DFT results

Task: estimate the r2SCAN meta-GGA result for tetragonal Hf2FePtSb2 (space group I-42d).
Answer: centre of the most intense infrared absorption band 255 cm-1, intensity of the strongest infrared line 1266 km/mol, IR intensity summed over all modes 3020 km/mol and highest polar LO phonon frequency 293 cm-1

Task: estimate the r2SCAN meta-GGA result for Ga5As3S3 (space group Pmm2).
Answer: centre of the most intense infrared absorption band 411 cm-1, intensity of the strongest infrared line 536 km/mol, IR intensity summed over all modes 3192 km/mol and highest polar LO phonon frequency 432 cm-1

Q: What does r2SCAN+rVV10 and r2SCAN give for orthorhombic ZrGeTe4 (space group Cmc21)?
A: The centre of the most intense infrared absorption band is 177 cm-1, the intensity of the strongest infrared line is 251 km/mol, the IR intensity summed over all modes is 702 km/mol and the highest polar LO phonon frequency is 240 cm-1.